Computed values

AgPt$_6$Zn in P4/mmm, no. 123; r²SCAN; E$_f$: -0.18 eV/atom
Sc3Pd2CuAl3 in P-62m; r²SCAN; n(Sc 3d) per atom summed over filled states: 1.8; barycentre of the filled part of the Sc 3d band referenced to the Fermi energy: -2.07 eV; n(Pd 4d) per atom summed over filled states: 9.3; barycentre of the filled part of the Pd 4d band referenced to the Fermi energy: -3.77 eV; n(Cu 3d) per atom summed over filled states: 9.7; barycentre of the filled part of the Cu 3d band referenced to the Fermi energy: -3.80 eV
PdSb2 on BAs(001); r2SCAN with HSE06 band edges (remark: this method failed its lab check); n-type Schottky barrier: 1.13 eV
cristobalite-type BAsO4 in I-4, Fe on As's site; r2SCAN with HSE06 band edges (remark: further charges may be stable); zero-phonon line (ZPL) for electron capture at q = 0: 3.68 eV; lattice relaxation energy for electron capture by the 0 charge state: 1.03 eV; mean phonon energy E$_{ph}$ for capture of an electron by the 0 charge state: 106 meV; Huang–Rhys factor S (lower bound, electron capture, q = 0): 9.7; configuration-coordinate crossing-point barrier for electron capture by the 0 charge state: 1.70 eV; peak emission energy E$_{em}$ for electron capture at charge 0 (if radiative): 2.65 eV
K$_2$PdCl$_6$(111) deposited on ZnO(0001)A; r2SCAN+rVV10; work of separation: 1.02 J/m²; shortest nearest-neighbour distance across the interface: 2.45 Å; interfacial dipole energy: 0.535 eV
Sc2MgO in R-3m, interstitial C; r²SCAN (remark: with one O atom pushed out of its site); V(host + one C atom) − V(host): 12.8 Å³
Br$_3$ClCu$_2$ in C2/m, no. 12; r2SCAN+rVV10; m$_e$* (DOS): 7.4 m_0; effective conduction band density of states (300 K): 5e+20 per cm³; ΔE to next CB (same spin): 0.01 eV; effective hole mass: 0.98 m_0; hole density-of-states effective mass: 3.5 m_0; 300 K effective density of valence-band states N$_V$: 1.6e+20 per cm³
BaO$_6$Sc$_2$Sr$_2$ in I4/mmm, no. 139, hole transport; r2SCAN with spin–orbit coupling; Seebeck coefficient (1e+18 cm⁻³ doping, 300 K): 592 μV K⁻¹; Seebeck coefficient (1e+19 cm⁻³ doping, 300 K): 394 μV K⁻¹; Seebeck coefficient (1e+20 cm⁻³ doping, 300 K): 204 μV K⁻¹; Seebeck coefficient (1e+21 cm⁻³ doping, 300 K): 73 μV K⁻¹
NaCd2GaTe4 in I-42m; r2SCAN+rVV10; E_above_hull: 27 meV per atom; E$_{coh}$: 2.69 eV/atom; D$_{calc}$: 5.04 g/cc; E$_{form}$ (SOC): -0.578 eV/atom
MnO$_4$Se in Pmn2$_1$, no. 31; r2SCAN+U; n(Mn 3d) per atom summed over filled states: 5.1; mean energy of the filled manganese 3d states measured from the valence band edge: -1.92 eV; n(Se 4p) per atom summed over filled states: 1.4; mean energy of the filled selenium 4p states measured from the valence band edge: -6.40 eV; n(O 2p) per atom summed over filled states: 4.9; mean energy of the filled oxygen 2p states measured from the valence band edge: -3.34 eV
Mo$_2$O$_8$RbSm in Pbcn, no. 60, vacant samarium site (Va$_\text{Sm}$); r2SCAN with HSE06 band edges (remark: further charges may be stable; 4f levels left out); transition level ε(-2/-3) measured from the VBM: 2.50 eV; transition level ε(-2/-3) measured down from the CBM: 2.61 eV
GeO$_5$Sr$_3$ in P-43m, no. 215, at 20 gigapascals; PBEsol; lowest zone-centre optic mode frequency (negative when imaginary): -52.80 cm⁻¹